Calculated properties

compound	space group	functional	remark	result
amorphous Si77Ti12P11 oxide	-	r2SCAN+rVV10	a learned potential made the glass	mass density ρm 2.355 g cm⁻³; Young's modulus E 59.657 GPa; mean coordination of the cations 4.086; average bond length 1.643 Å; energy of formation from the elements -2.921 eV atom⁻¹
Mn2CrO4	C2/c	r²SCAN	-	mass per unit volume 4.95 g cm⁻³; energy above the lowest-energy combination of other phases 7 meV atom⁻¹; cohesion energy 5.24 eV atom⁻¹